## hexagonal MgCd2Se3 in P63mc
r2SCAN results
unit cell volume (12 atoms): 336.2 Å³

## V2BeC2 in P63/mmc
r2SCAN results
volume of the unit cell (10 atoms): 84.40 Å³

## hexagonal Ti6GaBSb in P-6
PBE results
cell volume: 144.9 Å³
number of formula units Z: 1

## Ag2CdSiTe2Se2 in C2
r²SCAN+rVV10 results
volume of the unit cell (16 atoms): 446.2 Å³

## KLaTiNbO6 in F-43m
PET-MAD-S 1.6 (machine-learned potential) results
conventional cell volume (Z = 4): 498.6 Å³
volume per atom: 12.46 Å³

## omega-titanium
PBEsol results
conventional cell volume (3 atoms): 49.42 Å³

## triclinic C8H9N3O2Se2 in P-1
BEEF-vdW results
conventional cell volume: 581.6 Å³
number of atoms in the cell: 48
volume per atom: 12.12 Å³

## orthorhombic Cs2VSe3 in Cmcm
r²SCAN+rVV10 results
cell volume V (24 atoms): 804.2 Å³
volume per atom: 33.51 Å³

## Nd2CoO4 in Fmmm
PBEsol results
remark: not the ground state
volume of the unit cell: 337.7 Å³
number of atoms in the cell: 28

## hexagonal InAlGe in P63/mmc
PET-OMat-S (machine-learned potential) results
unit cell volume: 142.0 Å³
number of formula units Z: 2

## monoclinic InAl3AsSb3 in Pm
TM results
unit cell volume: 228.5 Å³
number of formula units Z: 1

## Sc2MnFeAu8 in I4/mmm
HSEsol results
unit cell volume: 410.0 Å³
number of atoms in the cell: 24